Task: estimate the r²SCAN+rVV10 result for trigonal CoGaTaS<sub>5</sub> [P3m1].
Answer: E<sub>form</sub> -0.82 eV atom⁻¹